Computed values

* CdZn8 (I4/mmm): MACE-MPA-0 (machine-learned potential) E_f 0.04 eV/atom
* Sr5Al2As6 (Pbam, orthorhombic): r2SCAN+rVV10 E_f -1.19 eV/atom
* CoNiIr4Si4 (P-3m1, trigonal), 1/1 superlattice: DFT (PBEsol) E_f -0.61 eV/atom
* ordered ZrS0.5Se1.5 (P-1, triclinic): r2SCAN+D3(BJ) E_f -1.64 eV/atom
* ordered Sr0.5Ca0.5AgBi (P3m1, trigonal): r2SCAN+rVV10 E_f -0.68 eV/atom
* ordered Ca2IrPtAl0.5Ga0.5 (C2, monoclinic): hybrid DFT (HSE06) (remark: doubtful: it includes the strain energy of another functional's geometry) E_f -0.83 eV/atom
* MgMnSi (P4/nmm): DFT (r2SCAN) (remark: doubtful) E_f -0.24 eV/atom
* In5P2AsN2 (R3m): DFT (PBEsol) E_f 0.06 eV/atom
* Ba2CaSnTe4 (P2/m, monoclinic): SevenNet-l3i5 (machine-learned potential) E_f -1.38 eV/atom
* POCl3 (Pmn21): DFT-LDA (remark: doubtful: it includes the strain energy of another functional's geometry) E_f -1.25 eV/atom [experiment: POCl3 (phase not stated): formation enthalpy = -628.9 kJ/mol, or -1.3035 eV/atom (298 K)]
* C10H12AgN3O6 (P-1, triclinic): r2SCAN+rVV10 E_f -0.30 eV/atom
* Zn3Lu4Ga (P4/mmm, tetragonal): DFT (PBEsol) E_f -0.40 eV/atom
* BaEuFe2O5 (P4/mmm, tetragonal): r2SCAN+U E_f -2.45 eV/atom
* Mn2FeSi (F-43m, cubic): hybrid DFT (HSE06) (remark: not the ground state; doubtful) E_f 0.14 eV/atom
* Ba3Si2As4 (C2/c): r2SCAN+rVV10 E_f -0.91 eV/atom
* CaMgPd2Ge2 (P-3m1, trigonal): WC (remark: doubtful: it includes the strain energy of another functional's geometry) E_f -0.69 eV/atom
* GeBiSbTe4, two-dimensional crystal: SCAN+rVV10 (remark: doubtful: it includes the strain energy of another functional's geometry) E_f -0.04 eV/atom
* monoclinic ZnAs2: vdW-DF2 E_f -0.17 eV/atom [experiment: formation enthalpy = -7.6 kcal/mol (298 K)]
* ordered Cd0.75Zn0.25Se0.25Te0.75 (P3m1, trigonal): DFT (PBEsol) E_f -0.41 eV/atom
* Cd3Be2Se4Te (R3m, rhombohedral): hybrid DFT (HSE06) E_f -0.61 eV/atom
* Ni2AuGa (P4/mmm, tetragonal): DFT (PBEsol) E_f -0.26 eV/atom
* LiHgAsO4 (I-4, tetragonal): DFT (r2SCAN) E_f -1.34 eV/atom
* BaBeAsH (P4/nmm, tetragonal): DFT (r2SCAN) E_f -0.73 eV/atom
* CaCuAu (C2/m): DFT (r2SCAN) E_f -0.49 eV/atom